Formula  Symmetry  Functional  Remark  Total magnetic moment per formula unit [μB]
Sc$_{5}$Ge$_{2}$  C2/c  r2SCAN  the magnetic order is undecided  0.00
paraelectric barium monoaluminate  -  SCAN  -  0.00
Cu$_{2}$NiO$_{2}$  R-3m  PBEsol+SOC  another spin order may be lower  1.01
NiPd2Co  P-6m2  WC  another spin order may be lower  3.29
Ba$_{2}$Bi$_{2}$O$_{5}$  C2/m  r2SCAN  -  0.00
Lu$_{4}$Cu$_{4}$O$_{9}$  P2$_{1}$/m  r²SCAN+U  -  0.00
Mn$_{5}$CoPt$_{2}$  I4/mmm  PBEsol  doubtful; another spin order may be lower  4.03
VFeIrPt  Pmmm  vdW-DF2  doubtful  1.66